Within DFT (LDA), Cu2LaSrSb2 (P-3m1, no. 164) is found to have a density of states within about 0.2 eV of the Fermi level of 0.371 states/eV per atom. Within DFT-r2SCAN, SrAu2P4 (Fddd) is found to have a mean Bader basin volume (Sr) of 19.9 Å³, a mean Bader basin volume (Au) of 27.1 Å³ and a mean Bader basin volume (P) of 20.5 Å³. CaGeN (P4/nmm) was studied in DFT-HSE06, where its density of states within about 0.2 eV of the Fermi level equals 0.148 states/eV per atom. Mg3V2O8 (Cmce) was studied in DFT-r2SCAN, where its formation energy equals -2.84 eV per atom. Sr6N3Cl2F (P-3m1, no. 164) was studied in DFT-r2SCAN, where its energy above hull equals 3 meV/atom, its cohesive energy equals 4.19 eV/atom and its density equals 4.22 g/cm³. Within HSE12s, In2O (P-3m1) is found to have a theoretical band gap of 0.00 eV. P6/mmm LaZn5(10-10) on Fm-3m Co2MnAl(110) was studied in r2SCAN+rVV10, where its work of separation equals 3.42 J/m², its shortest distance across equals 2.34 Å and its contact potential equals -0.518 eV. P-type carriers in Bi2Ca (Cmcm, no. 63) was studied in r2SCAN+SOC (remark: The undoped crystal's own electrons and holes change the coefficient by 10 μV/K or more up to 10²¹ per cm³ at 300 K, up to 10²¹ at 600 K and up to 10²¹ at 900 K, and the second set's often at heavier doping and lower temperature too. Those values, of which some even have their sign reversed, hang on the overlap, and on giving electrons and holes the same relaxation time. r2SCAN can close a real gap), where its Seebeck coefficient at 900 K (doping 1e+18 per cm³) equals -36 μV/K, its Seebeck coefficient at 900 K (doping 1e+19 per cm³) equals -36 μV/K, its Seebeck coefficient at 900 K (doping 1e+20 per cm³) equals -37 μV/K and its Seebeck coefficient at 900 K (doping 1e+21 per cm³) equals -32 μV/K. A neutral barium monovacancy (VBa) in WBa2O5 (Pnma, no. 62) (Wyckoff 4c, x = 0.02, y = 0.25, z = 0.21, barium-rich) was studied in DFT-r2SCAN, where its change of net moment equals 0.0 μB. SnMoSb (Fddd, no. 70) was studied in DFT-r2SCAN, where its mean Bader charge (Mo) equals 0.19 e, its mean Bader charge (Sn) equals 0.04 e and its mean Bader charge (Sb) equals -0.24 e. Within DFT-r2SCAN, Al3Cu2Ba (P6/mmm, no. 191) is found to have a quadrupole coupling size (Cu) of 7.11 MHz, a highest NQR line (Cu) of 3.55 MHz, a field gradient Vzz (Al) of -0.92 ×10²¹ V/m², a field gradient's asymmetry (Al) of 0.48, a quadrupole coupling size (Al) of 3.26 MHz and a highest NQR line (Al) of 0.937 MHz. Within DFT-PBEsol, GaAgSc (Amm2, no. 38) is found to have a density of states within about 0.4 eV of the Fermi level of 0.649 states/eV per atom. ZnAgPd2(110) surface (P4/mmm, no. 123) was studied in DFT-r2SCAN, where its surface energy equals 1.35 J/m². AgRbBrF (P-6m2, no. 187) was studied in r2SCAN+rVV10, where its formation energy equals -1.64 eV per atom. Be2IrNb2 (Immm, no. 71) (partner: Cu(001)) was studied in DFT-r2SCAN, where its work of adhesion to Cu(001) by r2SCAN equals 3.45 J/m², its wetting ratio with Cu(001) by r2SCAN equals 0.99 and its energy of the interface with Cu(001) by r2SCAN equals 1.09 J/m². CsYbBr3 (Pm-3m) was studied in r2SCAN+SOC (remark: The undoped crystal's own electrons and holes change the coefficient by 10 μV/K or more up to 10¹⁸ per cm³ at 300 K, up to 10²⁰ at 600 K and up to 10²¹ at 900 K, and the second set's often at heavier doping and lower temperature too. Those values, of which some even have their sign reversed, hang on the gap, and on giving electrons and holes the same relaxation time. r2SCAN usually makes a gap too narrow. HSE06 gives these bands a gap of 2.36 eV; The holes are so heavy that they may hop rather than move in bands, which the calculation assumes), where its undoped Seebeck coefficient with scattering by density of states (300 K) equals -613 μV/K, its undoped Seebeck coefficient with scattering by density of states (600 K) equals -244 μV/K and its undoped Seebeck coefficient with scattering by density of states (900 K) equals -139 μV/K.